DFT results

We ran LAK on WCoAl (P3₁12, trigonal) and found that its cell volume (Z = 3) is 123.5 Å³.
When V₂CrN (P6₃/mmc, hexagonal) is calculated with PET-OMat-S (machine-learned potential), the cell volume (8 atoms) is 89.39 Å³ and the volume per atom is 11.17 Å³.
We ran r2SCAN+SOC on CaMgGa₃ (I-4m2, tetragonal) and found that its cell volume (10 atoms) is 206.0 Å³.
When Ti2V2W3 (R-3m) is calculated with r2SCAN meta-GGA, the cell volume (hexagonal axes, Z = 3) is 323.6 Å³.
When ZrNb5 (P-3m1) is calculated with r2SCAN+rVV10, the cell volume (Z = 1) is 111.8 Å³.
When HfO2 (Pnma) is calculated with PBE0, the cell volume (Z = 4) is 170.2 Å³.
We ran DFT (PBEsol) on Al₇N₂P₅ (I-4m2, tetragonal) and found that its cell volume (Z = 2) is 474.4 Å³.
We ran TM on MgCo₂B₂ (I4/mmm, tetragonal) and found that its cell volume (10 atoms) is 95.23 Å³ and its volume per atom is 9.523 Å³.
We ran r2SCAN meta-GGA on GdHgCd2 (Cmcm) and found that its cell volume is 378.2 Å³ and its number of atoms in the cell is 16.
We ran r2SCAN meta-GGA on Sb2TeSe2 (R3m) and found that its cell volume (hexagonal axes, Z = 3) is 452.7 Å³.
When NaLu₂NbO₆ (R3, rhombohedral) is calculated with BLYP, the cell volume (hexagonal axes, 30 atoms) is 421.1 Å³.
We ran DFT (PBE) on Sn4TeSe3 (Pm-3m) and found that its cell volume is 232.5 Å³ and its number of formula units Z is 1.
We ran PET-OMat-S (machine-learned potential) on CrCu3 (Pm-3m) (remark: not the ground state) and found that its cell volume is 50.87 Å³ and its number of formula units Z is 1.
We ran r2SCAN+D3(BJ) on MgZnSi₂P₄ (I-4, tetragonal) and found that its cell volume is 313.9 Å³, its number of formula units Z is 2 and its volume per atom is 19.62 Å³.
We ran r2SCAN+rVV10 on CsBe4AsP2 (P4/mmm) and found that its cell volume (8 atoms) is 140.1 Å³ and its volume per atom is 17.51 Å³.
We ran DFT (PBE) on MnCuZn (Imma, orthorhombic) and found that its cell volume (Z = 4) is 163.4 Å³ and its volume per atom is 13.62 Å³.
We ran MACE-MPA-0+D3(BJ) (machine-learned potential) on In₂NP (P3m1, trigonal) and found that its cell volume is 242.6 Å³, its number of atoms in the cell is 12 and its volume per atom is 20.22 Å³.
We ran r2SCAN meta-GGA on BNbO4 (I41/amd) and found that its cell volume is 217.6 Å³ and its number of atoms in the cell is 24.
We ran r2SCAN+rVV10 on chalcopyrite cadmium silicon arsenide (I-42d, tetragonal) and found that its cell volume is 378.9 Å³, its number of formula units Z is 4 and its volume per atom is 23.68 Å³.
We ran vdW-DF2 on ZnCdOS (Cc) and found that its cell volume (Z = 4) is 314.9 Å³.
We ran MS2 on CrS (chromium(II) sulfide) (C2/c, monoclinic) and found that its cell volume is 133.0 Å³ and its number of formula units Z is 4.
We ran DFT (PBE) on In₃As₂Sb (P3m1, trigonal) and found that its cell volume (Z = 1) is 191.3 Å³ and its volume per atom is 31.88 Å³.
When ordered Hf₀.₅Ti₀.₅O₂ (C2/m, monoclinic) is calculated with DFT (PBEsol), the cell volume (24 atoms) is 314.7 Å³ and the volume per atom is 13.11 Å³.
We ran r2SCAN meta-GGA on Ag (silver) and found that its cell volume (4 atoms) is 69.20 Å³.